SnF2 in P42/mnm
functional: r2SCAN shifted to the HSE06 gap
static refractive index n(0): 1.88
high-frequency relative permittivity: 3.54
optical constant n at 589 nm: 1.96
optical anisotropy Δn in the long-wavelength limit: 0.010
birefringence at a wavelength of 589 nm: 0.030
V_d: 15

chalcopyrite CuGaTe2
functional: r2SCAN with spin–orbit coupling
remark: The undoped crystal's own electrons and holes change the coefficient by 10 μV/K or more up to 10¹⁹ per cm³ at 900 K, and the second set's often at heavier doping and lower temperature too. Those values hang on the gap, and on giving electrons and holes the same relaxation time. r2SCAN usually makes a gap too narrow. HSE06 gives these bands a gap of 1.18 eV
S_a (undoped, 600 K): -276 uV/K
S_a (undoped, 900 K): -173 uV/K
S_c (undoped, 600 K): -218 uV/K
S_c (undoped, 900 K): -106 uV/K